Calculated properties

KLiTlBi [R3m]
functional: r2SCAN+rVV10
Fermi-level DOS including spin-orbit effects: 0.06 per eV per atom

BaRu2Si2 [I4/mmm]
functional: r2SCAN meta-GGA
ratio of absorption cross-section to particle volume for a small sphere suspended in water at wavelengths of 400 to 700 nm: 16 μm²/μm³
ratio of absorption cross-section to particle volume for a small sphere suspended in water at wavelengths of 700 to 1350 nm: 8.6 μm²/μm³

AlAsO3 [R-3]
functional: r2SCAN+rVV10
enthalpy of formation: -2.34 eV per atom

Zr2Ni3Si4 [Cmce]
functional: r2SCAN meta-GGA
Drude plasma frequency: 3.08 eV
root-mean-square Fermi velocity: 3.76 ×10⁵ m/s
ρ_0λ product: 20.8 ×10⁻¹⁶ Ω m²
lowest plasma frequency ω_p: 2.35 eV
highest plasma frequency ω_p in any direction: 3.54 eV
product of resistivity and electron mean free path along the most favourable axis: 15.2 ×10⁻¹⁶ Ω m²

GeSnS2Se2 [Pm]
functional: rVV10
frequency of the lowest Γ-point optical mode (negative values denote imaginary frequencies): 66.99 cm^-1

K2Tl2SnO6 [C2/m]
functional: r2SCAN meta-GGA
K-site V_zz: -3.39 ×10²¹ V/m²
K-site field-gradient asymmetry parameter: 0.24
magnitude of e²qQ/h at the K site: 4.94 MHz
highest pure quadrupole resonance frequency of potassium: 2.49 MHz
Tl-site V_zz: 16.5 ×10²¹ V/m²
Tl-site field-gradient asymmetry parameter: 0.22

B20 RhSi [P213]
functional: r2SCAN + SOC
remark: The undoped crystal's own electrons and holes change the coefficient by 10 μV/K or more up to 10²¹ per cm³ at 300 K, up to 10²¹ at 600 K and up to 10²¹ at 900 K, and the second set's often at heavier doping and lower temperature too. Those values hang on the overlap, and on giving electrons and holes the same relaxation time. HSE06 gives these bands no gap
intrinsic electron or hole concentration at room temperature: 4.8e+20 cm^-3
intrinsic electron or hole concentration at 600 K: 5.5e+20 cm^-3
intrinsic electron or hole concentration at 900 K: 6.7e+20 cm^-3

O'-form phosphorus pentoxide, carbon at the oxygen position, Wyckoff position 8d at (0.13, 0.0, 0.29)
functional: HSE06 hybrid DFT
E(−1/−2) - E_VBM: 5.21 eV
E_CBM - E(−1/−2): 2.22 eV